With r2SCAN+SOC, we obtain for SrIn2P2 (space group R-3m) a cell volume V (hexagonal axes, Z = 3) of 396.3 Å³. Calculations on ZnSc2CSn (space group P4/mmm) with WC yield a unit cell volume of 83.61 Å³ and a number of formula units Z of 1. With GGA-PBEsol, we obtain for MnPdS₂ (space group R-3m) a conventional cell volume (hexagonal axes) of 182.1 Å³ and a number of formula units Z of 3. With GGA-PBEsol, we obtain for Cu₄NH (space group P-43m) a cell volume of 63.63 Å³ and a number of formula units Z of 1. With r2SCAN+rVV10, we obtain for Rb₂Ra₃Br₈ (space group C2/m) a unit-cell volume of 1273 Å³ and a number of atoms in the cell of 26. With r²SCAN, we obtain for YCu₄Ga₈ (space group I4/mmm) a volume of the unit cell (Z = 2) of 396.2 Å³. With r²SCAN, we obtain for Pt₆In₅B₂ (space group P-62m) a unit cell volume (Z = 1) of 225.0 Å³. Calculations on Ca₃SnS₄ (space group R3m) with r2SCAN+rVV10 yield a cell volume V (hexagonal axes) of 558.5 Å³ and a number of atoms in the cell of 24.